First-principles data

Crystal	Symmetry	Method	Cell volume (16 atoms) [Å³]	Volume per atom [Å³]
tetragonal AgZn₂InS₄	I-42m	hybrid DFT (HSE06)	355.4	22.21